With HSE06 hybrid DFT, we obtain for orthorhombic MgGeN$_2$ (Pna2$_1$) a lattice thermal conductivity along a at 300 K by the Boltzmann equation in HSE06 of 64.09 W/(m K), a lattice thermal conductivity along b at 300 K by the Boltzmann equation in HSE06 of 67.29 W/(m K), a lattice thermal conductivity along c at 300 K by the Boltzmann equation in HSE06 of 69.41 W/(m K), a free path beyond which half of the heat is carried at 300 K by the Boltzmann equation in HSE06 of 293.0 nm, a mean lattice thermal conductivity with one isotope of each element at 300 K by the Boltzmann equation in HSE06 of 73.82 W/(m K) and a share of the heat-carrying phonons' scattering that is by four-phonon collisions at 300 K by the Boltzmann equation in HSE06 of 1.9 %.
With HSE06 hybrid DFT, we obtain for Mg$_2$GaAsN$_4$ (Pmn2$_1$) a lattice thermal conductivity along a at 300 K by the Boltzmann equation in HSE06 of 68.62 W/(m K), a lattice thermal conductivity along b at 300 K by the Boltzmann equation in HSE06 of 46.89 W/(m K), a lattice thermal conductivity along c at 300 K by the Boltzmann equation in HSE06 of 67.76 W/(m K), a free path beyond which half of the heat is carried at 300 K by the Boltzmann equation in HSE06 of 295.0 nm, a mean lattice thermal conductivity with one isotope of each element at 300 K by the Boltzmann equation in HSE06 of 63.17 W/(m K) and a share of the heat-carrying phonons' scattering that is by four-phonon collisions at 300 K by the Boltzmann equation in HSE06 of 2.0 %.